Calculated properties

compound; symmetry; theory; lowest optical phonon frequency at Γ (imaginary shown as negative) [cm-1]
La₂IrTe; R-3m; GGA-PBEsol; 76.79